Computed values

According to r2SCAN + spin-orbit coupling, monoclinic Ag$_2$BaGeS$_3$Se (space group Cm) (remark: The undoped crystal's own electrons and holes change the coefficient by 10 μV/K or more up to 10¹⁸ per cm³ at 900 K, and the second set's often at heavier doping and lower temperature too. Those values hang on the gap, and on giving electrons and holes the same relaxation time. r2SCAN usually makes a gap too narrow. HSE06 gives these bands a gap of 1.44 eV) has a 600 K conductivity-to-relaxation-time ratio (undoped) of 0.00068 ×10¹⁸ per Ω m s and a 900 K conductivity-to-relaxation-time ratio (undoped) of 0.019 ×10¹⁸ per Ω m s.
According to HSE06 + spin-orbit coupling, rhombohedral bismuth sulfide (space group R$\bar{3}$c) has an a-axis electrical conductivity per relaxation time σ/τ of the undoped material at 600 K of 0.0032 ×10¹⁸ per Ω m s, an a-axis electrical conductivity per relaxation time σ/τ of the undoped material at 900 K of 0.083 ×10¹⁸ per Ω m s, a σ$_c$/τ (undoped, 600 K) of 0.0016 ×10¹⁸ per Ω m s and a σ$_c$/τ (undoped, 900 K) of 0.042 ×10¹⁸ per Ω m s.
According to r2SCAN + spin-orbit coupling, hexagonal BaCdGe (space group P6$_3$/mmc) (remark: The undoped crystal's own electrons and holes change the coefficient by 10 μV/K or more up to 10²⁰ per cm³ at 300 K, up to 10²⁰ at 600 K and up to 10²⁰ at 900 K, and the second set's often at heavier doping and lower temperature too. Those values, of which some even have their sign reversed, hang on the overlap, and on giving electrons and holes the same relaxation time. r2SCAN can close a real gap. HSE06 gives these bands no gap) has an a-axis electrical conductivity per relaxation time σ/τ of the undoped material at 300 K of 27 ×10¹⁸ per Ω m s, an a-axis electrical conductivity per relaxation time σ/τ of the undoped material at 600 K of 31 ×10¹⁸ per Ω m s, an a-axis electrical conductivity per relaxation time σ/τ of the undoped material at 900 K of 37 ×10¹⁸ per Ω m s, a σ$_c$/τ (undoped, 300 K) of 6.8 ×10¹⁸ per Ω m s, a σ$_c$/τ (undoped, 600 K) of 7.7 ×10¹⁸ per Ω m s and a σ$_c$/τ (undoped, 900 K) of 8.8 ×10¹⁸ per Ω m s.
According to r2SCAN + spin-orbit coupling, HfZr2Ni3PdAs4 (space group Pm) (remark: The undoped crystal's own electrons and holes change the coefficient by 10 μV/K or more up to 10²¹ per cm³ at 300 K, up to 10²¹ at 600 K and up to 10²¹ at 900 K, and the second set's often at heavier doping and lower temperature too. Those values, of which some even have their sign reversed, hang on the overlap, and on giving electrons and holes the same relaxation time. r2SCAN can close a real gap. HSE06 gives these bands no gap) has a largest principal value of the undoped σ/τ tensor at 300 K of 29 ×10¹⁸ per Ω m s, a largest principal value of the undoped σ/τ tensor at 600 K of 32 ×10¹⁸ per Ω m s, a largest principal value of the undoped σ/τ tensor at 900 K of 36 ×10¹⁸ per Ω m s, a σ$_2$/τ (undoped, 300 K) of 25 ×10¹⁸ per Ω m s, a σ$_2$/τ (undoped, 600 K) of 27 ×10¹⁸ per Ω m s and a σ$_2$/τ (undoped, 900 K) of 29 ×10¹⁸ per Ω m s.
According to r2SCAN + spin-orbit coupling, orthorhombic PtSbSi (space group Pbca) (remark: The undoped crystal's own electrons and holes change the coefficient by 10 μV/K or more up to 10¹⁸ per cm³ at 300 K, up to 10¹⁹ at 600 K and up to 10²⁰ at 900 K, and the second set's often at heavier doping and lower temperature too. Those values hang on the gap, and on giving electrons and holes the same relaxation time. HSE06 gives these bands a gap of 0.40 eV) has an a-axis electrical conductivity per relaxation time σ/τ of the undoped material at 300 K of 0.051 ×10¹⁸ per Ω m s, an a-axis electrical conductivity per relaxation time σ/τ of the undoped material at 600 K of 1.4 ×10¹⁸ per Ω m s, an a-axis electrical conductivity per relaxation time σ/τ of the undoped material at 900 K of 5.0 ×10¹⁸ per Ω m s, an intrinsic b-axis conductivity normalised by the relaxation time τ at 300 K of 0.052 ×10¹⁸ per Ω m s, an intrinsic b-axis conductivity normalised by the relaxation time τ at 600 K of 1.1 ×10¹⁸ per Ω m s and an intrinsic b-axis conductivity normalised by the relaxation time τ at 900 K of 4.0 ×10¹⁸ per Ω m s.
At the r2SCAN + spin-orbit coupling level, zeta-vanadium pentoxide (remark: The holes are so heavy that they may hop rather than move in bands, which the calculation assumes) shows a 900 K conductivity-to-relaxation-time ratio (undoped) of 0.00017 ×10¹⁸ per Ω m s.
According to r2SCAN + spin-orbit coupling, monoclinic InSbSe$_4$ (space group P2/m) (remark: The undoped crystal's own electrons and holes change the coefficient by 10 μV/K or more up to 10²⁰ per cm³ at 300 K, up to 10²¹ at 600 K and up to 10²¹ at 900 K, and the second set's often at heavier doping and lower temperature too. Those values, of which some even have their sign reversed, hang on the overlap, and on giving electrons and holes the same relaxation time. r2SCAN can close a real gap. HSE06 gives these bands a gap of 0.11 eV) has an undoped σ/τ along the least conducting axis at 300 K of 10 ×10¹⁸ per Ω m s, an undoped σ/τ along the least conducting axis at 600 K of 13 ×10¹⁸ per Ω m s and an undoped σ/τ along the least conducting axis at 900 K of 16 ×10¹⁸ per Ω m s.
According to HSE06 + spin-orbit coupling, monoclinic Ge$_2$S$_2$Te (space group Cc) has a 900 K conductivity-to-relaxation-time ratio (undoped) of 0.00012 ×10¹⁸ per Ω m s.
At the r2SCAN + spin-orbit coupling level, monoclinic Al$_8$Mo$_3$ (space group C2/m) (remark: The undoped crystal's own electrons and holes change the coefficient by 10 μV/K or more up to 10²⁰ per cm³ at 300 K, up to 10²¹ at 600 K and up to 10²¹ at 900 K, and the second set's often at heavier doping and lower temperature too. Those values, of which some even have their sign reversed, hang on the overlap, and on giving electrons and holes the same relaxation time. HSE06 gives these bands a gap of 0.18 eV) shows a 300 K conductivity-to-relaxation-time ratio (undoped) of 5.3 ×10¹⁸ per Ω m s, a 600 K conductivity-to-relaxation-time ratio (undoped) of 8.9 ×10¹⁸ per Ω m s and a 900 K conductivity-to-relaxation-time ratio (undoped) of 13 ×10¹⁸ per Ω m s.
At the r2SCAN + spin-orbit coupling level, monoclinic Cu$_3$OPSe$_3$ (space group Cm) (remark: The undoped crystal's own electrons and holes change the coefficient by 10 μV/K or more up to 10¹⁸ per cm³ at 600 K and up to 10¹⁹ at 900 K, and the second set's often at heavier doping and lower temperature too. Those values, of which some even have their sign reversed, hang on the gap, and on giving electrons and holes the same relaxation time. r2SCAN usually makes a gap too narrow. HSE06 gives these bands a gap of 1.28 eV) shows an undoped σ/τ along the least conducting axis at 300 K of 5e-05 ×10¹⁸ per Ω m s, an undoped σ/τ along the least conducting axis at 600 K of 0.015 ×10¹⁸ per Ω m s and an undoped σ/τ along the least conducting axis at 900 K of 0.13 ×10¹⁸ per Ω m s.
According to HSE06 + spin-orbit coupling, hexagonal BaGeZn (space group P6$_3$/mmc) has a 300 K conductivity-to-relaxation-time ratio (undoped) of 51 ×10¹⁸ per Ω m s, a 600 K conductivity-to-relaxation-time ratio (undoped) of 53 ×10¹⁸ per Ω m s and a 900 K conductivity-to-relaxation-time ratio (undoped) of 56 ×10¹⁸ per Ω m s.
According to r2SCAN + spin-orbit coupling, ScPt2Si (space group Cmcm) (remark: The undoped crystal's own electrons and holes change the coefficient by 10 μV/K or more up to 10²¹ per cm³ at 300 K, up to 10²¹ at 600 K and up to 10²¹ at 900 K, and the second set's often at heavier doping and lower temperature too. Those values hang on the overlap, and on giving electrons and holes the same relaxation time) has a σ$_c$/τ (undoped, 300 K) of 140 ×10¹⁸ per Ω m s, a σ$_c$/τ (undoped, 600 K) of 140 ×10¹⁸ per Ω m s and a σ$_c$/τ (undoped, 900 K) of 150 ×10¹⁸ per Ω m s.
At the r2SCAN + spin-orbit coupling level, Ba2TiSe2S2 (space group I4/mmm) (remark: The undoped crystal's own electrons and holes change the coefficient by 10 μV/K or more up to 10²⁰ per cm³ at 300 K, up to 10²⁰ at 600 K and up to 10²¹ at 900 K, and the second set's often at heavier doping and lower temperature too. Those values, of which some even have their sign reversed, hang on the overlap, and on giving electrons and holes the same relaxation time. r2SCAN can close a real gap. HSE06 gives these bands a gap of 0.36 eV) shows an a-axis electrical conductivity per relaxation time σ/τ of the undoped material at 300 K of 2.9 ×10¹⁸ per Ω m s, an a-axis electrical conductivity per relaxation time σ/τ of the undoped material at 600 K of 6.9 ×10¹⁸ per Ω m s, an a-axis electrical conductivity per relaxation time σ/τ of the undoped material at 900 K of 12 ×10¹⁸ per Ω m s, a σ$_c$/τ (undoped, 300 K) of 1.5 ×10¹⁸ per Ω m s, a σ$_c$/τ (undoped, 600 K) of 2.7 ×10¹⁸ per Ω m s and a σ$_c$/τ (undoped, 900 K) of 3.4 ×10¹⁸ per Ω m s.
According to HSE06 + spin-orbit coupling, half-Heusler PdSnTi has a 600 K conductivity-to-relaxation-time ratio (undoped) of 0.014 ×10¹⁸ per Ω m s and a 900 K conductivity-to-relaxation-time ratio (undoped) of 0.26 ×10¹⁸ per Ω m s.
At the r2SCAN + spin-orbit coupling level, monoclinic cuprous oxide (space group P2$_1$/m) (remark: The undoped crystal's own electrons and holes change the coefficient by 10 μV/K or more up to 10²⁰ per cm³ at 300 K, up to 10²⁰ at 600 K and up to 10²¹ at 900 K, and the second set's often at heavier doping and lower temperature too. Those values, of which some even have their sign reversed, hang on the overlap, and on giving electrons and holes the same relaxation time. r2SCAN can close a real gap. HSE06 gives these bands a gap of 0.35 eV) shows an undoped σ/τ along the least conducting axis at 300 K of 3.2 ×10¹⁸ per Ω m s, an undoped σ/τ along the least conducting axis at 600 K of 3.8 ×10¹⁸ per Ω m s and an undoped σ/τ along the least conducting axis at 900 K of 4.7 ×10¹⁸ per Ω m s.
At the r2SCAN + spin-orbit coupling level, InAsS (space group P21/m) (remark: The undoped crystal's own electrons and holes change the coefficient by 10 μV/K or more up to 10²⁰ per cm³ at 300 K, up to 10²⁰ at 600 K and up to 10²⁰ at 900 K, and the second set's often at heavier doping and lower temperature too. Those values, of which some even have their sign reversed, hang on the overlap, and on giving electrons and holes the same relaxation time. r2SCAN can close a real gap. HSE06 gives these bands no gap) shows a largest principal value of the undoped σ/τ tensor at 600 K of 56 ×10¹⁸ per Ω m s, a largest principal value of the undoped σ/τ tensor at 900 K of 64 ×10¹⁸ per Ω m s, a σ$_2$/τ (undoped, 300 K) of 17 ×10¹⁸ per Ω m s, a σ$_2$/τ (undoped, 600 K) of 23 ×10¹⁸ per Ω m s and a σ$_2$/τ (undoped, 900 K) of 30 ×10¹⁸ per Ω m s.
At the r2SCAN + spin-orbit coupling level, tetragonal Ag$_2$MgSnTe$_4$ (space group I$\bar{4}$2m) (remark: The undoped crystal's own electrons and holes change the coefficient by 10 μV/K or more up to 10¹⁹ per cm³ at 600 K and up to 10¹⁹ at 900 K, and the second set's often at heavier doping and lower temperature too. Those values, of which some even have their sign reversed, hang on the gap, and on giving electrons and holes the same relaxation time. r2SCAN usually makes a gap too narrow. HSE06 gives these bands a gap of 0.64 eV) shows a 300 K conductivity-to-relaxation-time ratio (undoped) of 0.0059 ×10¹⁸ per Ω m s, a 600 K conductivity-to-relaxation-time ratio (undoped) of 0.19 ×10¹⁸ per Ω m s and a 900 K conductivity-to-relaxation-time ratio (undoped) of 0.85 ×10¹⁸ per Ω m s.
At the r2SCAN + spin-orbit coupling level, Ag2MgSnS4 (space group I-4) (remark: The undoped crystal's own electrons and holes change the coefficient by 10 μV/K or more up to 10¹⁸ per cm³ at 900 K, and the second set's often at heavier doping and lower temperature too. Those values hang on the gap, and on giving electrons and holes the same relaxation time. r2SCAN usually makes a gap too narrow. HSE06 gives these bands a gap of 1.94 eV) shows an a-axis electrical conductivity per relaxation time σ/τ of the undoped material at 900 K of 0.0032 ×10¹⁸ per Ω m s and a σ$_c$/τ (undoped, 900 K) of 0.0034 ×10¹⁸ per Ω m s.
According to HSE06 + spin-orbit coupling, CdInPSe (space group R3m) has a 900 K conductivity-to-relaxation-time ratio (undoped) of 0.0015 ×10¹⁸ per Ω m s.
At the r2SCAN + spin-orbit coupling level, orthorhombic CdHg$_2$SSe$_2$ (space group Cmc2$_1$) (remark: The undoped crystal's own electrons and holes change the coefficient by 10 μV/K or more up to 10¹⁹ per cm³ at 300 K, up to 10¹⁹ at 600 K and up to 10²⁰ at 900 K, and the second set's often at heavier doping and lower temperature too. Those values, of which some even have their sign reversed, hang on the gap, and on giving electrons and holes the same relaxation time. r2SCAN usually makes a gap too narrow. HSE06 gives these bands a gap of 0.54 eV) shows a σ$_c$/τ (undoped, 300 K) of 0.16 ×10¹⁸ per Ω m s, a σ$_c$/τ (undoped, 600 K) of 0.77 ×10¹⁸ per Ω m s and a σ$_c$/τ (undoped, 900 K) of 1.8 ×10¹⁸ per Ω m s.
According to r2SCAN + spin-orbit coupling, tetragonal AsOSe$_2$Y (space group P4/nmm) (remark: The undoped crystal's own electrons and holes change the coefficient by 10 μV/K or more up to 10¹⁸ per cm³ at 300 K, up to 10¹⁹ at 600 K and up to 10²⁰ at 900 K, and the second set's often at heavier doping and lower temperature too. Those values, of which some even have their sign reversed, hang on the gap, and on giving electrons and holes the same relaxation time. r2SCAN usually makes a gap too narrow) has an a-axis electrical conductivity per relaxation time σ/τ of the undoped material at 600 K of 11 ×10¹⁸ per Ω m s and an a-axis electrical conductivity per relaxation time σ/τ of the undoped material at 900 K of 26 ×10¹⁸ per Ω m s.
According to HSE06 + spin-orbit coupling, monoclinic S$_4$SeSn$_5$ (space group C2/m) has a 300 K conductivity-to-relaxation-time ratio (undoped) of 0.60 ×10¹⁸ per Ω m s, a 600 K conductivity-to-relaxation-time ratio (undoped) of 4.7 ×10¹⁸ per Ω m s and a 900 K conductivity-to-relaxation-time ratio (undoped) of 11 ×10¹⁸ per Ω m s.
At the r2SCAN + spin-orbit coupling level, orthorhombic BaCu$_2$SiTe$_4$ (space group I222) (remark: The undoped crystal's own electrons and holes change the coefficient by 10 μV/K or more up to 10¹⁹ per cm³ at 300 K, up to 10¹⁹ at 600 K and up to 10²⁰ at 900 K, and the second set's often at heavier doping and lower temperature too. Those values, of which some even have their sign reversed, hang on the gap, and on giving electrons and holes the same relaxation time. r2SCAN usually makes a gap too narrow. HSE06 gives these bands a gap of 0.59 eV) shows an a-axis electrical conductivity per relaxation time σ/τ of the undoped material at 300 K of 0.12 ×10¹⁸ per Ω m s, an a-axis electrical conductivity per relaxation time σ/τ of the undoped material at 600 K of 0.75 ×10¹⁸ per Ω m s, an a-axis electrical conductivity per relaxation time σ/τ of the undoped material at 900 K of 1.8 ×10¹⁸ per Ω m s, an intrinsic b-axis conductivity normalised by the relaxation time τ at 300 K of 0.15 ×10¹⁸ per Ω m s, an intrinsic b-axis conductivity normalised by the relaxation time τ at 600 K of 0.95 ×10¹⁸ per Ω m s and an intrinsic b-axis conductivity normalised by the relaxation time τ at 900 K of 2.2 ×10¹⁸ per Ω m s.
According to r2SCAN + spin-orbit coupling, monoclinic As$_2$Be (space group C2/c) (remark: The undoped crystal's own electrons and holes change the coefficient by 10 μV/K or more up to 10¹⁸ per cm³ at 600 K and up to 10¹⁹ at 900 K, and the second set's often at heavier doping and lower temperature too. Those values hang on the gap, and on giving electrons and holes the same relaxation time. r2SCAN usually makes a gap too narrow. HSE06 gives these bands a gap of 0.92 eV) has a largest principal value of the undoped σ/τ tensor at 300 K of 5.5e-05 ×10¹⁸ per Ω m s, a largest principal value of the undoped σ/τ tensor at 600 K of 0.035 ×10¹⁸ per Ω m s, a largest principal value of the undoped σ/τ tensor at 900 K of 0.41 ×10¹⁸ per Ω m s, a σ$_2$/τ (undoped, 300 K) of 4.1e-05 ×10¹⁸ per Ω m s, a σ$_2$/τ (undoped, 600 K) of 0.027 ×10¹⁸ per Ω m s and a σ$_2$/τ (undoped, 900 K) of 0.33 ×10¹⁸ per Ω m s.
At the HSE06 + spin-orbit coupling level, Pt5TlAs (space group P4/mmm) shows a 300 K conductivity-to-relaxation-time ratio (undoped) of 180 ×10¹⁸ per Ω m s, a 600 K conductivity-to-relaxation-time ratio (undoped) of 190 ×10¹⁸ per Ω m s and a 900 K conductivity-to-relaxation-time ratio (undoped) of 190 ×10¹⁸ per Ω m s.
According to r2SCAN + spin-orbit coupling, monoclinic As$_3$BrHg$_2$ (space group C2/c) (remark: The undoped crystal's own electrons and holes change the coefficient by 10 μV/K or more up to 10¹⁸ per cm³ at 900 K, and the second set's often at heavier doping and lower temperature too. Those values hang on the gap, and on giving electrons and holes the same relaxation time. r2SCAN usually makes a gap too narrow. HSE06 gives these bands a gap of 1.45 eV) has a 600 K conductivity-to-relaxation-time ratio (undoped) of 0.00011 ×10¹⁸ per Ω m s and a 900 K conductivity-to-relaxation-time ratio (undoped) of 0.0092 ×10¹⁸ per Ω m s.
At the r2SCAN + spin-orbit coupling level, β-zirconium monosilicide (remark: The undoped crystal's own electrons and holes change the coefficient by 10 μV/K or more up to 10²¹ per cm³ at 300 K, up to 10²¹ at 600 K and up to 10²¹ at 900 K, and the second set's often at heavier doping and lower temperature too. Those values, of which some even have their sign reversed, hang on the overlap, and on giving electrons and holes the same relaxation time. HSE06 gives these bands no gap) shows an a-axis electrical conductivity per relaxation time σ/τ of the undoped material at 300 K of 230 ×10¹⁸ per Ω m s, an a-axis electrical conductivity per relaxation time σ/τ of the undoped material at 600 K of 230 ×10¹⁸ per Ω m s, an a-axis electrical conductivity per relaxation time σ/τ of the undoped material at 900 K of 230 ×10¹⁸ per Ω m s, an intrinsic b-axis conductivity normalised by the relaxation time τ at 300 K of 260 ×10¹⁸ per Ω m s, an intrinsic b-axis conductivity normalised by the relaxation time τ at 600 K of 260 ×10¹⁸ per Ω m s and an intrinsic b-axis conductivity normalised by the relaxation time τ at 900 K of 260 ×10¹⁸ per Ω m s.
At the HSE06 + spin-orbit coupling level, monoclinic SbSe$_2$ (space group C2/m) shows a largest principal value of the undoped σ/τ tensor at 600 K of 0.00029 ×10¹⁸ per Ω m s, a largest principal value of the undoped σ/τ tensor at 900 K of 0.021 ×10¹⁸ per Ω m s, a σ$_2$/τ (undoped, 600 K) of 0.00025 ×10¹⁸ per Ω m s, a σ$_2$/τ (undoped, 900 K) of 0.016 ×10¹⁸ per Ω m s, an undoped σ/τ along the least conducting axis at 600 K of 0.00011 ×10¹⁸ per Ω m s and an undoped σ/τ along the least conducting axis at 900 K of 0.0084 ×10¹⁸ per Ω m s.
At the r2SCAN + spin-orbit coupling level, rhombohedral Ag$_3$SSe$_3$V (space group R3m) (remark: The undoped crystal's own electrons and holes change the coefficient by 10 μV/K or more up to 10¹⁸ per cm³ at 600 K and up to 10¹⁹ at 900 K, and the second set's often at heavier doping and lower temperature too. Those values hang on the gap, and on giving electrons and holes the same relaxation time. r2SCAN usually makes a gap too narrow. HSE06 gives these bands a gap of 1.53 eV) shows a 600 K conductivity-to-relaxation-time ratio (undoped) of 0.012 ×10¹⁸ per Ω m s and a 900 K conductivity-to-relaxation-time ratio (undoped) of 0.26 ×10¹⁸ per Ω m s.
According to HSE06 + spin-orbit coupling, Ag2MgSnSe4 (space group I-4) has an a-axis electrical conductivity per relaxation time σ/τ of the undoped material at 900 K of 0.0018 ×10¹⁸ per Ω m s and a σ$_c$/τ (undoped, 900 K) of 0.0019 ×10¹⁸ per Ω m s.
According to r2SCAN + spin-orbit coupling, tetragonal CSi$_3$ (space group P$\bar{4}$m2) (remark: The undoped crystal's own electrons and holes change the coefficient by 10 μV/K or more up to 10²⁰ per cm³ at 300 K, up to 10²¹ at 600 K and up to 10²¹ at 900 K, and the second set's often at heavier doping and lower temperature too. Those values hang on the overlap, and on giving electrons and holes the same relaxation time. r2SCAN can close a real gap. HSE06 gives these bands no gap) has an a-axis electrical conductivity per relaxation time σ/τ of the undoped material at 300 K of 46 ×10¹⁸ per Ω m s, an a-axis electrical conductivity per relaxation time σ/τ of the undoped material at 600 K of 55 ×10¹⁸ per Ω m s, an a-axis electrical conductivity per relaxation time σ/τ of the undoped material at 900 K of 67 ×10¹⁸ per Ω m s, a σ$_c$/τ (undoped, 300 K) of 21 ×10¹⁸ per Ω m s, a σ$_c$/τ (undoped, 600 K) of 25 ×10¹⁸ per Ω m s and a σ$_c$/τ (undoped, 900 K) of 31 ×10¹⁸ per Ω m s.
According to r2SCAN + spin-orbit coupling, monoclinic AsCd$_2$Ge$_2$P$_3$ (space group C2) (remark: The undoped crystal's own electrons and holes change the coefficient by 10 μV/K or more up to 10¹⁸ per cm³ at 900 K, and the second set's often at heavier doping and lower temperature too. Those values hang on the gap, and on giving electrons and holes the same relaxation time. r2SCAN usually makes a gap too narrow. HSE06 gives these bands a gap of 1.34 eV) has a 600 K conductivity-to-relaxation-time ratio (undoped) of 0.00027 ×10¹⁸ per Ω m s and a 900 K conductivity-to-relaxation-time ratio (undoped) of 0.012 ×10¹⁸ per Ω m s.